Computed values

Sr8Hg7CdS16 (P-1) by HSEsol -> net magnetic moment 0.00 μB per formula unit
platinum beryllium silicide PtBeSi (P4/nmm) by DFT (r2SCAN) -> magnetic moment 0.00 μB/formula unit
strontium chromium zirconium oxide Sr2CrZrO6 (Fm-3m) by r2SCAN+U -> magnetic moment per formula unit 0.00 μB
FeBiSbF8 (Cm) by hybrid DFT (HSE06) (remark: another spin order may be lower) -> magnetic moment 4.00 μB per formula unit
BaIrGa3 (Imma) by DFT (r2SCAN) -> magnetic moment 0.00 μB per formula unit
gadolinium ruthenium aluminum carbide GdRu2AlC (Cmcm) by DFT (r2SCAN) -> magnetic moment 0.00 μB per formula unit
manganese niobium oxide Mn3Nb6O11 (P-3m1) by DFT (r2SCAN) -> total magnetic moment per formula unit 0.00 μB
radium manganese iodide RaMnI4 (I41/amd) by r2SCAN+U+rVV10 -> net moment per formula unit 0.00 μB
monoclinic MnSb2S4 by r2SCAN+rVV10 -> magnetic moment 0.00 μB/formula unit
RhPd2Pt5 intermetallic (I4/mmm) by DFT (PBE) -> total magnetic moment 0.00 μB per formula unit
ScTiCu4 intermetallic (P4/mmm) by DFT (r2SCAN) -> net moment m per formula unit 0.00 μB
Sc3Cu4 intermetallic (I4/mmm) by DFT (r2SCAN) (remark: other calculations of this phase find no net moment) -> magnetic moment 1.04 μB per formula unit
hafnium titanium chloride HfTiCl6 (Fm-3m) by DFT (r2SCAN) (remark: another spin order may be lower) -> net moment per formula unit 2.0 μB
Mn2Fe3Ga3 intermetallic (Cm) by DFT (r2SCAN) -> net magnetic moment 0.00 μB per formula unit
NaMg4Nb4WRu2 (P4/mmm) by DFT (r2SCAN) -> magnetic moment 0.00 μB/formula unit
EuPt4Cu intermetallic (P-6m2) by DFT (r2SCAN) (remark: the magnetic order is undecided) -> net moment m per formula unit 6.63 μB
manganese gallium germanide MnGaGe (P4/nmm) by DFT (PBEsol) (remark: other calculations of this phase find no net moment) -> net magnetic moment 1.70 μB per formula unit
CdZr(BO3)2 (R32) by r2SCAN+rVV10 -> net magnetic moment 0.00 μB/formula unit
Y3Zn2Al intermetallic (P-3m1) by r2SCAN+rVV10 -> total spin moment 0.00 μB per formula unit
Ta5S8 (C2/m) by r2SCAN+rVV10 -> magnetic moment 0.00 μB per formula unit
barium strontium nickel oxide BaSrNi2O6 (Fm-3m) by hybrid DFT (HSE06) (remark: doubtful) -> net moment per formula unit 0.00 μB
VIr intermetallic (Pm-3m) by DFT (r2SCAN) -> net moment m per formula unit 1.90 μB
TaCo3 (I4/mmm) by HISS -> net magnetisation 3.98 μB per formula unit
CoPd2Al3 intermetallic (P4/mmm) by r2SCAN+rVV10 (remark: other calculations of this phase find no net moment) -> total magnetic moment 0.64 μB/formula unit